Crystal  Symmetry  Method  Remark  Bulk elastic modulus [GPa]
Pb₂CdZnP₃As  P1  MACE-MPA-0 (machine-learned potential)  -  53
NiGaCrO4  P4122  r2SCAN+U  -  214
Zr5Cd2C3  R-3m  PBEsol  -  126
HfSr₂Se₄  Pbam  PET-OMat-S (machine-learned potential)  -  43
Ru₂Dy₂O₇  Fd-3m  r2SCAN  -  213
Ba8SrCa2  C2/m  r2SCAN  -  10
ReTi₂B₂  P4/mbm  PBEsol  -  268
InAl3As3Sb  P3m1  PET-OMat-S (machine-learned potential)  -  55
CaAlAsO  P63mc  r2SCAN  -  74
ZnBi₄O₉  P2/c  r2SCAN  -  87
VTiGe  Pmmn  PET-OMAD-S (machine-learned potential)  doubtful: it relaxed to a cell whose proportions differ from the given one's by over 8%  150
V₂InO₆  P-1  r2SCAN+U  -  142